Formula  Symmetry  Functional  Remark  Result
FePS₃  C2/m  LDA+U  not the ground state  magnetic moment per formula unit 0.00 μB
GaCe₃N  Pm3̄m  MS-PBEl  -  total magnetic moment 2.35 μB/formula unit
PbHf2O5  Cmmm  r2SCAN  -  total magnetic moment 0.00 μB/formula unit
Zr₂HfN₂  P3̄m1  r2SCAN  -  total spin moment 0.00 μB/formula unit
Cu₂O₃H₃Cl  C2/m  r²SCAN+U  -  net moment 0.00 μB/formula unit
GaMoSb  P4/nmm  r2SCAN  -  total magnetic moment 0.00 μB/formula unit
Bi₁₂Rh₃V  R3̄  r²SCAN+rVV10  -  net magnetic moment 0.00 μB per formula unit
CdP₂  I4₁22  r2SCAN  -  magnetic moment per formula unit 0.00 μB
Al₃Pd₂Co  P4/mmm  PBEsol  -  total magnetic moment per formula unit 0.38 μB
Al₂PdIr₂FeTi₂  P4̄m2  optB88-vdW  another spin order may be lower  magnetic moment 0.57 μB/formula unit
CuSrGe  P6₃/mmc  r2SCAN  -  net moment m per formula unit 0.00 μ_B
VCd₃AgO₆  R3̄c  r2SCAN  -  net moment m per formula unit 0.00 μ_B
InPd₂Sr₂  C2/c  r²SCAN+rVV10  -  total magnetic moment 0.00 μB/formula unit
CdTe2  P-421m  r²SCAN+rVV10  -  net magnetic moment 0.00 μB per formula unit
VO₂  I4/m  LDA  other calculations of this phase find no net moment  magnetic moment per formula unit 1.00 μB
TmAG (Al₅Tm₃O₁₂)  -  r2SCAN  4f moments left out  net moment 0.00 μB/formula unit
PtRhO4  Cmmm  r2SCAN  -  magnetic moment 0.89 μB/formula unit
Al₂ZnMnSb₂Te₂  R3m  r²SCAN+rVV10  -  net moment per formula unit 0.00 μB
Ba2HfF8  Pnma  HSE06  -  magnetic moment 0.00 μB per formula unit
Ni₄PdCo  F4̄3m  HSE06  doubtful; another spin order may be lower  magnetic moment 6.24 μB/formula unit
Hf5MoN6  C2/m  r2SCAN  -  magnetic moment 0.00 μB per formula unit
AuRu₂Co  P4/mmm  r²SCAN+rVV10  doubtful; another spin order may be lower  magnetic moment 5.21 μB per formula unit
SmIrPt  Imma  r2SCAN  another spin order may be lower  magnetic moment 5.53 μB/formula unit
ZrAc₃Sb₃Te₂  P6₃/mcm  r²SCAN+rVV10  -  net magnetic moment 0.00 μB per formula unit